Calculated properties

Crystal; Space group; System; Theory; 50% thermal conductivity accumulation frequency [1/cm]; 90% thermal conductivity accumulation frequency [1/cm]
MgFeCr4O8; Cm; at 600 K; r²SCAN+U; 70; 243
Hf₃Ba₂S₈; No. 12; temperature: 300 K; r²SCAN+rVV10; 30; 93
Lu2O3; Ia-3; at 600 K; r²SCAN; 47; 120
V₂CoMg₂O₈; No. 64; temperature: 600 K; r²SCAN+U; 80; 221